First-principles data

Task: estimate the r²SCAN result for La2TiVO6 (R-3).
Answer: density 6.43 g/cm^3 and E_coh per atom 6.87 eV per atom

Q: What does r²SCAN give for hexagonal ZrCrP (P-62m, no. 189)?
A: The density is 6.32 g/cm^3, the formation energy ΔE_cp relative to the most competing phases is 73 meV per atom, the E_coh per atom is 5.15 eV per atom and the D(E_F) is 0.41 per eV per atom.

Q: What does PBEsol give for trigonal Au3InBi4 (P-3m1, no. 164)?
A: The density is 12.12 g/cm^3, the mean nearest-neighbour (NN) spacing is 2.894 Å, the lattice parameter a is 4.596 Å, the lattice parameter c is 23.10 Å and the Bi-site bond distance averaged over the first neighbor shell is 3.097 Å.

Q: What does r²SCAN give for monoclinic Rb3MoN3 (C2/m, no. 12)?
A: The density is 4.17 g/cm^3, the formation energy ΔE_cp relative to the most competing phases is 27 meV per atom and the E_coh per atom is 3.62 eV per atom.

Task: estimate the PBEsol result for cubic PdCuZn2 (Fm-3m, no. 225).
Answer: density 9.52 g/cm^3 and D(E_F) 0.31 per eV per atom

Q: What does r²SCAN give for tetragonal Pd5InP (P4/mmm, no. 123)?
A: The density is 10.37 g/cm^3, the formation energy ΔE_cp relative to the most competing phases is -69 meV per atom, the E_coh per atom is 4.36 eV per atom and the D(E_F) is 0.15 per eV per atom.

Q: What does r2SCAN+U give for rhombohedral MnPtI6 (R-3, no. 148)?
A: The density is 6.12 g/cm^3 and the formation energy ΔE_cp relative to the most competing phases is 108 meV per atom.

Q: What does PBE give for triclinic La2Ir8B7 (P1, no. 1)?
A: The density is 13.43 g/cm^3, the formation energy ΔE_cp relative to the most competing phases is 47 meV per atom, the E_coh per atom is 7.05 eV per atom and the D(E_F) is 0.51 per eV per atom.